r²SCAN gives BaNiIrZn (space group R3m) an elastic constant (C11) of 182 GPa, an elastic constant (C12) of 86.8 GPa, an elastic constant (C13) of 26.9 GPa, an elastic constant (C33) of 113 GPa, an elastic constant (C44) of 7.5 GPa and an elastic constant (C14) of 6.8 GPa. r²SCAN predicts that tetragonal Ag2ZnBi (space group P4/mmm) has an elastic constant (C11) of 99.0 GPa, an elastic constant (C12) of 63.5 GPa, an elastic constant (C13) of 67.6 GPa, an elastic constant (C33) of 84.8 GPa, an elastic constant (C44) of 16.9 GPa and an elastic constant (C66) of 25.7 GPa. r²SCAN gives monoclinic Zr2Pd3Au4 (space group C2/m) an elastic constant (C46) of -7.5 GPa. r²SCAN predicts that orthorhombic MgP8N14 (space group Cmcm) has an elastic constant (C11) of 299 GPa, an elastic constant (C12) of 81.8 GPa, an elastic constant (C13) of 22.8 GPa, an elastic constant (C22) of 263 GPa, an elastic constant (C23) of 19.3 GPa and an elastic constant (C33) of 311 GPa. r²SCAN predicts that tetragonal Sr2YPd4Ga3 (space group P-4m2) has an elastic constant (C11) of 93.0 GPa, an elastic constant (C12) of 64.0 GPa, an elastic constant (C13) of 66.9 GPa, an elastic constant (C33) of 113 GPa, an elastic constant (C44) of 21.3 GPa and an elastic constant (C66) of 26.8 GPa. r²SCAN predicts that LaYRh2 (space group Amm2) has an elastic constant (C11) of 116 GPa, an elastic constant (C12) of 83.6 GPa, an elastic constant (C13) of 87.8 GPa, an elastic constant (C22) of 119 GPa, an elastic constant (C23) of 63.4 GPa and an elastic constant (C33) of 118 GPa. r²SCAN gives orthorhombic LaVS3 (space group Pnma) an elastic constant (C11) of 137 GPa, an elastic constant (C12) of 56.5 GPa, an elastic constant (C13) of 66.4 GPa, an elastic constant (C22) of 169 GPa, an elastic constant (C23) of 51.5 GPa and an elastic constant (C33) of 158 GPa. r²SCAN predicts that CsClO4 (space group Pnma) has an elastic constant (C44) of 2.4 GPa, an elastic constant (C55) of 5.6 GPa and an elastic constant (C66) of 8.6 GPa. r²SCAN predicts that La3Mg2In4 (space group C2/m) has an elastic constant (C44) of 37.9 GPa, an elastic constant (C55) of 25.8 GPa, an elastic constant (C66) of 42.4 GPa, an elastic constant (C15) of -13.0 GPa, an elastic constant (C25) of 3.3 GPa and an elastic constant (C35) of -14.6 GPa. r²SCAN gives monoclinic Nb2WMo8 (space group C2/m) an elastic constant (C44) of 95.0 GPa, an elastic constant (C55) of 105 GPa, an elastic constant (C66) of 96.0 GPa, an elastic constant (C15) of -20.5 GPa, an elastic constant (C25) of 1.7 GPa and an elastic constant (C35) of 19.8 GPa. r2SCAN+rVV10 gives Cd2TeS (space group P3m1) an elastic constant (C11) of 69.7 GPa, an elastic constant (C12) of 41.7 GPa, an elastic constant (C13) of 36.0 GPa, an elastic constant (C33) of 82.1 GPa, an elastic constant (C44) of 11.2 GPa and an elastic constant (C14) of -2.0 GPa. r²SCAN predicts that tetragonal Pd2PtSn (space group P4/mmm) has an elastic constant (C11) of 250 GPa, an elastic constant (C12) of 166 GPa, an elastic constant (C13) of 144 GPa, an elastic constant (C33) of 254 GPa, an elastic constant (C44) of 79.6 GPa and an elastic constant (C66) of 81.8 GPa. r2SCAN+rVV10 predicts that triclinic C12H12Dy2N2O16 (space group P-1) has an elastic constant (C44) of 29.2 GPa, an elastic constant (C55) of 22.0 GPa, an elastic constant (C66) of 33.7 GPa, an elastic constant (C14) of 4.3 GPa, an elastic constant (C15) of -19.8 GPa and an elastic constant (C16) of -4.9 GPa. r2SCAN+rVV10 gives C20H32CdN4O6S2 (space group P-1) an elastic constant (C11) of 35.2 GPa, an elastic constant (C12) of 12.1 GPa, an elastic constant (C13) of 9.2 GPa, an elastic constant (C22) of 21.9 GPa, an elastic constant (C23) of 15.6 GPa and an elastic constant (C33) of 27.0 GPa. r²SCAN predicts that γ-Ag5Zn8 has an elastic constant (C11) of 179 GPa, an elastic constant (C12) of 65.6 GPa and an elastic constant (C44) of 51.0 GPa. r²SCAN predicts that monoclinic Cu2CdSiSe3S (space group Cm) has an elastic constant (C46) of -0.6 GPa. r²SCAN gives Sr3ScSn2O9 (space group P-3m1) an elastic constant (C11) of 258 GPa, an elastic constant (C12) of 93.6 GPa, an elastic constant (C13) of 107 GPa, an elastic constant (C33) of 248 GPa, an elastic constant (C44) of 97.0 GPa and an elastic constant (C14) of -19.2 GPa. r²SCAN predicts that monoclinic Sr2Ni3Zn2 (space group C2/m) has an elastic constant (C46) of 7.3 GPa. r2SCAN+U gives orthorhombic SrLaCoO4 (space group Cmcm) an elastic constant (C44) of 82.6 GPa, an elastic constant (C55) of 135 GPa and an elastic constant (C66) of 81.2 GPa. r2SCAN+rVV10 predicts that Ag3InAl2Se6 (space group I-4) has an elastic constant (C16) of 0.7 GPa. r²SCAN gives TiNbAu (space group P4/nmm) an elastic constant (C11) of 218 GPa, an elastic constant (C12) of 118 GPa, an elastic constant (C13) of 133 GPa, an elastic constant (C33) of 233 GPa, an elastic constant (C44) of 50.5 GPa and an elastic constant (C66) of 74.0 GPa. r2SCAN+U gives triclinic FeTe6O13 (space group P-1) an elastic constant (C45) of -0.5 GPa, an elastic constant (C46) of 2.6 GPa and an elastic constant (C56) of 9.8 GPa. r²SCAN predicts that orthorhombic Ag5VS4F2 (space group Amm2) has an elastic constant (C44) of 15.2 GPa, an elastic constant (C55) of 2.3 GPa and an elastic constant (C66) of 2.4 GPa. r2SCAN+U gives rhombohedral Mg2NbVO6 (space group R3) an elastic constant (C11) of 319 GPa, an elastic constant (C12) of 137 GPa, an elastic constant (C13) of 113 GPa, an elastic constant (C33) of 296 GPa, an elastic constant (C44) of 62.1 GPa and an elastic constant (C14) of 8.8 GPa. r²SCAN gives monoclinic Na2SnO3 (space group C2/c) an elastic constant (C11) of 222 GPa, an elastic constant (C12) of 68.5 GPa, an elastic constant (C13) of 32.0 GPa, an elastic constant (C22) of 220 GPa, an elastic constant (C23) of 32.7 GPa and an elastic constant (C33) of 159 GPa. r2SCAN+rVV10 gives rhombohedral La4Y3ScSe8 (space group R-3m) an elastic constant (C11) of 128 GPa, an elastic constant (C12) of 40.3 GPa, an elastic constant (C13) of 72.1 GPa, an elastic constant (C33) of 103 GPa, an elastic constant (C44) of 65.9 GPa and an elastic constant (C14) of -31.6 GPa. r2SCAN+U gives monoclinic CsV2O5 (space group P21/c) an elastic constant (C44) of 21.6 GPa, an elastic constant (C55) of 17.8 GPa, an elastic constant (C66) of 17.0 GPa, an elastic constant (C15) of -0.8 GPa, an elastic constant (C25) of -3.2 GPa and an elastic constant (C35) of 4.4 GPa. r2SCAN+rVV10 predicts that monoclinic HfSnSe3 (space group P21/m) has an elastic constant (C44) of 6.4 GPa, an elastic constant (C55) of 12.1 GPa, an elastic constant (C66) of 26.6 GPa, an elastic constant (C15) of 2.1 GPa, an elastic constant (C25) of -1.0 GPa and an elastic constant (C35) of 0.7 GPa. r2SCAN+rVV10 gives tetragonal Pb9TiO11 (space group P4) an elastic constant (C11) of 134 GPa, an elastic constant (C12) of 38.9 GPa, an elastic constant (C13) of 24.7 GPa, an elastic constant (C33) of 17.7 GPa, an elastic constant (C44) of 25.7 GPa and an elastic constant (C66) of 27.1 GPa. r2SCAN+rVV10 gives rhombohedral In(IO3)3 (space group R-3) an elastic constant (C11) of 85.6 GPa, an elastic constant (C12) of 34.1 GPa, an elastic constant (C13) of 24.6 GPa, an elastic constant (C33) of 53.3 GPa, an elastic constant (C44) of 22.6 GPa and an elastic constant (C14) of -3.6 GPa. r²SCAN gives Sm4Mg3Co2 (space group P2/m) an elastic constant (C46) of -4.2 GPa. r²SCAN gives orthorhombic Zr3RhN (space group Cmcm) an elastic constant (C44) of 59.0 GPa, an elastic constant (C55) of 100 GPa and an elastic constant (C66) of 91.4 GPa.